- film of Cu (111) on WO3 (−101) (monoclinic tungsten trioxide type): r2SCAN+rVV10 with HSE06 band edges n-SBH 0.0227 eV
- Ag1 Au2 Ba8 Rh1 [#10]: DFT (r2SCAN) Vzz(Rh) 0.59 ×10²¹ V/m², ηQ(Rh) 0.55, Vzz(Ag) 3.51 ×10²¹ V/m², ηQ(Ag) 0.55
- As1 Co2 Te2, Al(As) in a sheet, substituted fraction x = 1/7: DFT (PBEsol) density of electronic states g(E) within roughly 0.4 eV on either side of the Fermi level 0.628 states/eV per atom
- Al3 Sc4 Sn1 [#25]: DFT (r2SCAN) colour parameter L* 74, CIELAB red-green coordinate a* -2, b* (CIELAB color) 5, C* value in CIELAB color space 5
- Ca2Ru2O7 [I41/amd], Pd substituting for Ru, 1 in 8: DFT (r2SCAN) substitution energy 2.1 eV
- O4 Si1 Zr1 [#141], +4.5% biaxial strain in (110), no Poisson relaxation: DFT (PBEsol) wavenumber of the lowest-lying optical phonon at the Brillouin zone centre (negative if imaginary) 149.8 1/cm, mean clamped-ion dielectric constant 4.326, zero-frequency electronic refractive index (directional average) 2.080 [experiment: unstrained O4 Si1 Zr1 (zircon, I41/amd): electronic permittivity 3.84 (above 10^12 Hz), refractive index 2]
- In1 Ni1 Pd4 [#65], under an applied pressure of 3 GPa: DFT (PBEsol) atomic volume 14 A^3/atom
- Mo1 O3 [#173]: DFT (r2SCAN) (remark: doubtful) ⟨dNN⟩ 1.763 angstrom
- Au3 Sb4 Y3 [#220], Ho(Y), at the chemical potential limit most favorable to the defect: r2SCAN with HSE06 band edges formation energy for EF in the middle of the band gap 0.07 eV
- K2 N6 Ni1 O12 Pb1 [#202]: r2SCAN+U pressure coefficient of the band gap dE_g/dP -104 meV/GPa, calculated band gap volume deformation potential 3.92 eV, calculated direct-gap volume deformation potential aV 3.92 eV, d(log moment)/d(log volume) -0.09, bulk modulus (K) 37.8 GPa
- La4Pd3Au [Pmm2]: DFT (r2SCAN) calculated VBM–CBM gap 0.0 eV
- La2Te [I4/mmm]: r2SCAN+rVV10 E_f -1.2 eV atom⁻¹